Simulation summary

HfPd$_{12}$In$_3$ (P4/mmm) by r²SCAN → DOS(E$_F$) (with SOC) 0.56 per eV per atom
Nb6MnSn (Pm-3) by r²SCAN → DOS(E$_F$) (with SOC) 0.92 per eV per atom
Y$_3$Ir$_2$Ga$_2$ (Pbcm) by r²SCAN → DOS(E$_F$) (with SOC) 0.54 per eV per atom
Hg$_2$ZnSe$_3$ (Cc) by r2SCAN+rVV10 → DOS(E$_F$) (with SOC) 0.001 per eV per atom
YBi2Cu2O4Se2 (I4/mmm) by r2SCAN+rVV10 → DOS(E$_F$) (with SOC) 0.20 per eV per atom
Co$_2$PdTa$_4$S$_{12}$ (C2/m) by r2SCAN+rVV10 → DOS(E$_F$) (with SOC) 0.03 per eV per atom
In$_5$Bi$_2$Te (Cm) by r2SCAN+rVV10 → DOS(E$_F$) (with SOC) 0.42 per eV per atom
La2Ir (P42/mnm) by r²SCAN → DOS(E$_F$) (with SOC) 0.80 per eV per atom, cohesive energy with SOC 5.35 eV/atom